Simulation summary

Q: What does r2SCAN with spin–orbit coupling give for AgBi2CuO2Se2 (space group P-4m2)?
A: The hole-band spin splitting is 7 meV and the energy separation of the spin-split conduction bands is 0.00 meV.

Q: What does r2SCAN with spin–orbit coupling give for C2H3CuN4S (space group P21/c)?
A: The hole-band spin splitting is 0.00 meV, the valence-band spin-splitting coefficient α is 0.00 eV Å, the energy separation of the spin-split conduction bands is 0.00 meV and the conduction-band spin-splitting coefficient α is 0.00 eV Å.